PaCo$_{3}$O$_{6}$ [P$\bar{1}$] / HSE06 / theoretical least direct gap: 2.52 eV / theoretical band gap with spin-orbit coupling: 2.33 eV
LaAs$_{3}$S$_{6}$ [P2$_{1}$/m] / r2SCAN+rVV10 / theoretical least direct gap: 0.94 eV
CsK$_{2}$Mn$_{3}$P$_{4}$O$_{14}$Cl [P2/c] / HSE06 / theoretical least direct gap: 5.14 eV
AgLaCaS$_{3}$ [Pnma] / r2SCAN / theoretical least direct gap: 2.12 eV